DFT results

hybrid DFT (HSE06) predicts that the gallium–yttrium complex (Ga_Hf–Y_Zr) in ordered Hf0.5Zr0.5O2 (space group Pc) (ordered alloy) (remark: Ga_Hf–Y_Zr(-4) can rearrange into a lower defect; some electrons of Ga_Hf–Y_Zr(-4) may be the host's own; the host may rearrange around Ga_Hf–Y_Zr(-4); shallow levels aren't counted) has a lowest stable charge of -4 e.
hybrid DFT (HSE06) gives the tin–oxygen complex (Sn_Hf–O_i) in monoclinic hafnium(IV) oxide (space group P21/c) (remark: the host may rearrange around Sn_Hf–O_i(-4); shallow levels aren't counted) a lowest stable charge of -4 e.
hybrid DFT (HSE06) gives the aluminum–aluminum complex (Al_Ge–Al_Ge) in α-quartz germanium(IV) oxide (remark: shallow levels aren't counted) a lowest stable charge of -2 e.
hybrid DFT (HSE06) gives the vacancy–hydrogen complex (Va_Zn–H_i) in zinc-blende ZnS (space group F-43m) (remark: shallow levels aren't counted) a lowest stable charge of -1 e.
hybrid DFT (HSE06) gives the beryllium–vacancy complex (Be_Ga–Va_Ga) in CuAu-I ordered In0.5Ga0.5As (ordered alloy) (remark: Be_Ga–v_Ga can rearrange into a lower defect; shallow levels aren't counted) a lowest stable charge of -3 e.
hybrid DFT (HSE06) predicts that the indium–vacancy complex (In_Zn–Va_Zn) in zinc-blende ZnSe (remark: shallow levels aren't counted) has a lowest stable charge of -1 e.
hybrid DFT (HSE06) gives the antimony–vacancy complex (Sb_Si–Va_Ge) in zinc-blende Si0.5Ge0.5 (space group F-43m) (ordered alloy) (remark: Sb_Si–v_Ge(-2) can rearrange into a lower defect; Sb_Si–v_Ge can rearrange into a lower defect; shallow levels aren't counted) a lowest stable charge of -2 e.
hybrid DFT (HSE06) predicts that the oxygen–vacancy complex (O_N–Va_N) in 2H-aluminium nitride (remark: shallow levels aren't counted) has a lowest stable charge of -2 e.